Calculated properties

O8SiSn2Ti [Cmm2, no. 35] / rigid-ion Morse (force field) / unit-cell volume: 255.1 Å³ / number of atoms in the cell: 24
cesium metaborate (CsBO2) [Cmc21, no. 36] / r2SCAN+rVV10 / cell volume (16 atoms): 285.9 Å³
Mg2Cd3Te5 [R-3m] / PET-MAD-S 1.6 (machine-learned potential) / volume of the conventional unit cell (hexagonal axes): 826.8 Å³ / number of formula units Z: 3
AuLaSb2 [P4/nmm, no. 129] / PBEsol / unit cell volume (8 atoms): 202.3 Å³ / volume per atom: 25.29 Å³
Cs2PbCl3I [I4mm] / PBEsol / cell volume (14 atoms): 570.5 Å³
AuInO [Cmme, no. 67] / PBE / unit cell volume: 259.1 Å³ / number of formula units Z: 4 / volume per atom: 21.59 Å³
strontium titanate (SrTiO3) [R3c, no. 161] / rigid-ion Morse (force field) (remark: doubtful) / cell volume (hexagonal axes, 30 atoms): 362.1 Å³ / volume per atom: 12.07 Å³
MgZr3 [Pmmn, no. 59] / PBEsol / volume of the conventional unit cell: 174.0 Å³ / number of atoms in the cell: 8
O2Sc6SnZr [Cm, no. 8] / PBEsol / volume of the conventional unit cell (20 atoms): 360.1 Å³
Au4CaCu2 [I4/mmm, no. 139] / r²SCAN / volume of the unit cell: 246.7 Å³ / number of atoms in the cell: 14
B2CsNbO6 [Pmn21, no. 31] / PBE0 / unit cell volume: 297.6 Å³ / number of atoms in the cell: 20 / volume per atom: 14.88 Å³
SnTe [Pm-3m] / WC / volume of the unit cell: 55.38 Å³ / number of formula units Z: 1
B2CaCoFe [I-4m2, no. 119] / r²SCAN / unit cell volume: 127.3 Å³ / number of atoms in the cell: 10 / volume per atom: 12.73 Å³
AsCa2Cu2P [P-6m2, no. 187] / PET-OMAD-S (machine-learned potential) / unit-cell volume (6 atoms): 111.6 Å³
AuAlGeTe4 [I-4] / HSE06+D3 / unit cell volume: 411.6 Å³ / number of formula units Z: 2
hexagonal tantalum diboride / PBEsol / unit cell volume (3 atoms): 27.16 Å³ / volume per atom: 9.052 Å³
Co3MoRu3Ti [P4mm, no. 99] / r²SCAN / unit cell volume: 101.5 Å³ / number of formula units Z: 1
C2Ge2Si [C2/m, no. 12] / PBEsol / cell volume: 267.7 Å³ / number of formula units Z: 4
BiLi2NbSe6 [R-3, no. 148] / PBEsol / conventional cell volume (hexagonal axes): 666.5 Å³ / number of formula units Z: 3
ReS3TeV [P3m1, no. 156] / SCAN+rVV10 / volume of the unit cell: 118.1 Å³ / number of atoms in the cell: 6
INaO6Sr2 [R-3, no. 148] / LDA / unit cell volume (hexagonal axes): 395.4 Å³ / number of atoms in the cell: 30
GaGeZr [I41/amd, no. 141] / r²SCAN / volume of the unit cell: 436.3 Å³ / number of atoms in the cell: 24 / volume per atom: 18.18 Å³
AlFe5Si2 [R-3m, no. 166] / r²SCAN / volume of the unit cell (hexagonal axes): 257.0 Å³ / number of formula units Z: 3
GaPd8Ru2 [C2/m, no. 12] / PET-OMat-S (machine-learned potential) / volume of the unit cell (Z = 2): 328.0 Å³
chalcopyrite lithium aluminum telluride / r2SCAN+rVV10 / conventional cell volume: 474.6 Å³ / number of formula units Z: 4
Al2CuTi [R3m, no. 160] / PBEsol / unit cell volume (hexagonal axes): 178.3 Å³ / number of atoms in the cell: 12
In2O3 [P-421c] / PBE / volume of the unit cell: 324.2 Å³ / number of formula units Z: 4
CdLi2Se4Sn [Pmn21, no. 31] / r2SCAN+rVV10 / conventional cell volume (16 atoms): 413.1 Å³
Cu2MoPt3 [P4/mmm, no. 123] / SevenNet-0 (machine-learned potential) / volume of the conventional unit cell (6 atoms): 86.61 Å³ / volume per atom: 14.43 Å³
GaGe3MoSc [C2, no. 5] / r²SCAN / cell volume: 196.1 Å³ / number of atoms in the cell: 12 / volume per atom: 16.34 Å³
Cl6KSn2Tl [C2/c, no. 15] / r2SCAN+rVV10 / volume of the conventional unit cell: 1164 Å³ / number of formula units Z: 4
Cl6HgRb4 [Im-3m, no. 229] / r2SCAN+rVV10 / volume of the conventional unit cell: 774.0 Å³ / number of atoms in the cell: 22